First-principles data

DFT-PBEsol predicts that Cs2K2OI2 [I4/mmm, #139] has a conventional cell volume (14 atoms) of 540.7 Å³ and a volume per atom of 38.62 Å³.
DFT-r2SCAN predicts that Ti15TaN16S8 [P3m1] has a volume of the unit cell (Z = 1) of 485.2 Å³.
DFT-PBE predicts that Ba2AlTaO6 [P4/mmm] has a unit cell volume of 132.6 Å³, a number of atoms in the cell of 10 and a volume per atom of 13.26 Å³.
DFT-PBEsol gives CsBSe3 [P21/c, #14] a unit cell volume of 561.6 Å³ and a number of formula units Z of 4.
MS2 predicts that gamma-silicon nitride [Fd-3m, #227] has a unit cell volume (Z = 8) of 460.9 Å³.
r2SCAN+SOC gives Ti2NbIn [P4/mmm, #123] a volume of the conventional unit cell of 73.14 Å³ and a number of atoms in the cell of 4.
DFT-PBEsol predicts that Ta2GaSi [P63/mmc, #194] has a unit cell volume (8 atoms) of 136.5 Å³.
r2SCAN+rVV10 predicts that Li5TiP3 [C2/m, #12] has a unit cell volume (Z = 4) of 609.1 Å³.
rigid-ion Morse (force field) gives Ba4SrZr5O15 [Cmmm, #65] a unit cell volume of 734.9 Å³, a number of formula units Z of 2 and a volume per atom of 14.70 Å³.
r2SCAN0 gives NaAgS [P4/nmm, #129] a unit cell volume of 117.4 Å³ and a number of atoms in the cell of 6.
MACE-MPA-0 (machine-learned potential) predicts that MgZnZr6O2 [Fm-3m] has a cell volume V of 714.6 Å³ and a number of formula units Z of 4.
DFT-r2SCAN gives orthorhombic CaCl2 [Pnnm] a unit cell volume (Z = 2) of 168.5 Å³.
DFT-r2SCAN gives NaAg2BiBr3Cl3 [P1, #1] a unit cell volume of 282.4 Å³, a number of atoms in the cell of 10 and a volume per atom of 28.24 Å³.
DFT-r2SCAN gives ScPd6In5 [Cmmm, #65] a cell volume V (24 atoms) of 418.6 Å³ and a volume per atom of 17.44 Å³.
DFT-r2SCAN gives ZrGe2SiO8 [Cmmm, #65] a volume of the unit cell of 235.2 Å³ and a number of atoms in the cell of 24.
GAM gives YCu4Al2 [I4/mmm] a cell volume V of 215.6 Å³ and a number of atoms in the cell of 14.
vdW-DF3-opt1 gives GaN (gallium(III) nitride) [Fmm2, #42] a cell volume of 106.7 Å³ and a number of formula units Z of 4.
DFT-PBE predicts that Ca2Ni [R-3m, #166] has a unit cell volume (hexagonal axes) of 269.2 Å³ and a number of atoms in the cell of 9.
DFT-r2SCAN gives fluoborite (Mg3(BO3)F3) a unit cell volume (20 atoms) of 207.4 Å³.
HSE06+D3 predicts that α-BeCl2 [Ibam] has a unit cell volume (Z = 4) of 259.8 Å³.
RPBE gives CrAu4 [I4/m] a unit cell volume (10 atoms) of 182.9 Å³.
SCAN predicts that wurtzite indium(III) nitride [P63mc, #186] has a unit cell volume (Z = 2) of 61.85 Å³ and a volume per atom of 15.46 Å³.
DFT-r2SCAN predicts that Pt2CuGa [Cmmm] has a unit cell volume of 111.8 Å³ and a number of formula units Z of 2.
DFT-r2SCAN predicts that BaAl2ZrO6 [R32, #155] has a cell volume V (hexagonal axes) of 324.8 Å³ and a number of formula units Z of 3.
DFT-PBEsol gives Ta2WC3 [P63mc] a cell volume of 128.9 Å³ and a number of formula units Z of 2.
PET-OMat-S (machine-learned potential) gives Y3Sc2GaN6 [P3m1, #156] a volume of the unit cell (Z = 1) of 153.7 Å³.
r2SCAN+D4 gives CsK2I2Br [Cmmm, #65] a cell volume of 1131 Å³ and a number of formula units Z of 4.
r2SCAN+rVV10 gives RbZnCl3 [Pnma, #62] a volume of the unit cell of 489.6 Å³, a number of atoms in the cell of 20 and a volume per atom of 24.48 Å³.
PET-OMat-S (machine-learned potential) gives Ni2ZrGe2 [I4/mmm] a volume of the conventional unit cell of 149.1 Å³ and a number of atoms in the cell of 10.
DFT-PBEsol predicts that SrCaSO [I41md] has a unit cell volume of 323.1 Å³ and a number of atoms in the cell of 16.
r2SCAN+rVV10 predicts that Zr5VN6 [P-3m1, #164] (remark: not the ground state; doubtful) has a unit-cell volume (Z = 1) of 137.1 Å³.
DFT-r2SCAN gives Mg3ZnGa3 [C2/m, #12] a volume of the unit cell (Z = 4) of 529.5 Å³ and a volume per atom of 18.91 Å³.